Within r²SCAN, La2Sn3N6 in C2/m is found to have a cell volume of 332.4 Å³, a number of atoms in the cell of 22 and a volume per atom of 15.11 Å³.
the tantalum niobium silicide Ta₂Nb₄Si₃ in I4/mcm was studied in GGA-PBE, where its cell volume equals 589.0 Å³ and its number of atoms in the cell equals 36.